First-principles data

1. W3Ti in Fm-3m, #225, Sn as a dilute alloying solute: r²SCAN (remark: it replaces W; with a chemical potential of -0.11 eV for the replaced atom) heat of solution ΔH_sol from the pure element 0.17 eV
2. C49 TiSi2 in Cmcm, dilute As solute: r²SCAN (remark: it replaces Si; with a chemical potential of -0.05 eV for the replaced atom) heat of solution ΔH_sol from the pure element 0.46 eV
3. LaRhSn2 in Cmcm, dilute Cu solute: r²SCAN (remark: it replaces Rh; with a chemical potential of -1.02 eV for the replaced atom) heat of solution ΔH_sol from the pure element -0.15 eV
4. GaNb3C in Cmcm, #63, Bi as a dilute alloying solute: r²SCAN (remark: it replaces Ga; with a chemical potential of -1.14 eV for the replaced atom) heat of solution ΔH_sol from the pure element 1.04 eV
5. WGe2 in Pnma, #62, Hf as a dilute alloying solute: r²SCAN (remark: it replaces W; with a chemical potential of 0.0 eV for the replaced atom) heat of solution ΔH_sol from the pure element -0.75 eV
6. hexagonal YSi2, P as a dilute alloying solute: r²SCAN (remark: it replaces Si; with a chemical potential of 0.0 eV for the replaced atom) heat of solution ΔH_sol from the pure element -0.35 eV
7. rocksalt MnN in Fm-3m, #225, Al as a dilute alloying solute: r²SCAN (remark: it replaces Mn; with a chemical potential of -0.57 eV for the replaced atom) heat of solution ΔH_sol from the pure element -1.89 eV
8. Zr2Si in I4/mcm, #140, As as a dilute alloying solute: r²SCAN (remark: it replaces Si; with a chemical potential of -2.48 eV for the replaced atom) heat of solution ΔH_sol from the pure element -3.26 eV